CaCu₄In (F4̄3m, no. 216)
functional: DFT-r2SCAN
density: 7.32 g/cm³
energy above competing phases: 22 meV/atom
cohesive energy: 3.53 eV/atom
states at Fermi level: 0.45 per eV per atom

MgO (Fm-3m)
functional: DFT-HSE06
electronic permittivity: 2.97
refractive index: 1.72
birefringence: 0.000
reflectance below the gap: 0.071
electronic polarisability: 1.76 Å³ per formula unit
lab value: electronic permittivity 2.95 (square of refractive index), refractive index 1.74 (at 589 nm)

CaTa2O(P4O13)(P2O7) (C2/m), Li on Ca's site
functional: r2SCAN with HSE06 band edges
remark: further charges may be stable
zero phonon line (electron capture at charge 0): 2.79 eV
relaxation energy (electron capture at charge 0): 1.43 eV
mean phonon energy (electron capture at charge 0): 102 meV
lower bound on the Huang Rhys factor (electron capture at charge 0): 14.0
classical barrier to nonradiative capture (electron capture at charge 0): 0.32 eV
emission peak if radiative (electron capture at charge 0): 1.36 eV

ordered Cs₀.₅Rb₀.₅BaP (P4̄m2, no. 115)
functional: DFT-HSE06
formation energy: -0.65 eV per atom

Al₂Cs₃Sb₃ (P2₁/m, no. 11), substitutional Gd on the Cs site, 2e (0.96, 0.25, 0.6), under optimal growth conditions for forming this defect
functional: r2SCAN+rVV10 with HSE06 band edges
formation energy with Fermi level at valence band top (charge +1): 1.02 eV
formation energy with Fermi level at valence band top (charge 0): 1.81 eV

Na2CdGe2S6 (Cc)
functional: vdW-DF3-opt2
formation energy: -0.71 eV per atom

InPdTm (P6̄2m, no. 189)
functional: DFT-r2SCAN
resistivity rise at 300 K: 0.34 % per K
resistivity at 77 K: 9.4 μΩ cm
resistivity of 8nm wire along best of three axes at 300 K: 31 μΩ cm
current weighted mean free path at 300 K: 4.7 nm
Drude lifetime at 300 K: 6.9 fs
electronic thermal conductivity by Wiedemann Franz at 300 K: 16 W/(m K)

AgF₈Y₂ (C2/m, no. 12), keeping the La₂AgF₈ lattice
functional: PET-MAD-S 1.6 (machine-learned potential)
lowest optical phonon at the zone centre (negative if imaginary): 59.81 cm⁻¹